Computed values

Task: estimate the DFT-r2SCAN result for Fe3Ni3Pt2 in No. 47.
Answer: ΔE_hull 0.0 meV/atom, atomization energy per atom 5.16 eV atom⁻¹, density of states at the Fermi level 0.46 per eV per atom, γ_bare 8.56 mJ/(mol K²), density 12.23 g/cm^3 and formation energy with SOC -0.240 eV atom⁻¹